Calculations on CaIrCoSi2 (F222) (I-4m2 order) with PBEsol yield a density of electronic states g(E) within roughly 0.4 eV on either side of the Fermi level of 0.400 states/eV per atom.